r²SCAN gives InCd<sub>2</sub>Hf in P4/mmm a plasma frequency of 4.73 eV, an rms electron group velocity at E<sub>F</sub> of 7.54 ×10⁵ m/s, a product of resistivity and mean free path of 17.7 ×10⁻¹⁶ Ω m², a lowest Drude plasma frequency of 4.36 eV, a plasma frequency along the direction where it is highest of 4.91 eV and a ρλ product along the best axis of 16.5 ×10⁻¹⁶ Ω m². PBEsol gives dimagnesium silicate in Cmc2<sub>1</sub> a frequency of the lowest Γ-point optical mode (negative values denote imaginary frequencies) of 99.16 cm^-1, a direction-averaged optical dielectric constant of 3.324 and a directionally averaged long-wavelength refractive index of 1.823. In experiments on Mg2SiO4 (forsterite), the refractive index is 1.67 (at 589 nm, single value for birefringent crystal). r²SCAN gives SnCuHf<sub>4</sub>C<sub>2</sub> in P-6m2 a R at λ = 450 nm of 41 %, a R at λ = 550 nm of 47 %, a R at λ = 633 nm of 45 % and a R at λ = 650 nm of 47 %. r²SCAN predicts that a Ca<sub>Pt</sub><sup>×</sup> center in PtRuCaSi<sub>2</sub> in I-4m2 (25-atom simulation cell) has a mean outward NN displacement Δr around the defect of 0.204 Å and a maximum change in position of a host atom of 0.204 Å.